Simulation summary

We ran WC on tetragonal RbCuC2 in P42/mmc (remark: doubtful) and found that its reciprocal of the direction-averaged inverse hole effective mass is 1.199 m0.

When Hf3Mo2Ag in P4/mmm is calculated with DFT (r2SCAN), the N(E_F) with SOC is 0.84 per eV per atom.

We ran DFT (r2SCAN) on ScTi2 in P-62m and found that its total magnetic moment per atom is 0.00 μB per atom.

We ran DFT (r2SCAN) on a tetragonal NpOSe(100) slab in P4/nmm (9.5 Å thick) (remark: doubtful: it includes the strain energy of another functional's geometry) and found that its surface energy is 0.82 J m-2.

When tetragonal Cr2Pt9Ge in P4/mmm is calculated with r2SCAN + spin-orbit coupling, the spin magnetisation is 0.42 T.

We ran SevenNet-l3i5 (machine-learned potential) on tetragonal TiZnIn2 in P4/mmm and found that its average volume per atom is 19.5 Å³ per atom.

When hexagonal SrCaP2 in P-62m is calculated with hybrid DFT (HSE06), the electronic contribution to the dielectric constant is 6.58, the index of refraction is 2.57, the optical anisotropy Δn is 0.476, the reflectance R (hν < E_g) is 0.193 and the electronic contribution to the polarizability is 16.1 Å³ per formula unit.

When monoclinic Li(H2SeO3)(HSeO3) in Pc is calculated with rVV10, the ΔH_f is -1.13 eV per atom. Measurements on it find a formation enthalpy of -1371.7 kJ/mol, or -1.1847 eV/atom (single crystal, 298.15 K, solution calorimetry).

When Gd3AlO in Pm-3m is calculated with r2SCAN+rVV10, the ΔH_f is -1.47 eV per atom.

We ran r2SCAN+rVV10 on a neutral Al vacancy in Sr3AlAs3 in Cmce (Al-rich) and found that its unrelaxed defect formation energy is 4.12 eV.

We ran vdW-DF3-opt1 on trigonal InGa3Te2S2 in P3m1 and found that its ΔH_f is -0.42 eV per atom.

When the cubic Ge(110)/tetragonal AlInP2(100) [zincblende (110)] interface, lattice match 3 is calculated with r2SCAN+rVV10, the work of separation per unit interface area is 1.61 J m-2, the shortest cross-interface distance d_min is 2.37 Å and the potential energy step across the interfacial dipole layer is 0.09 eV.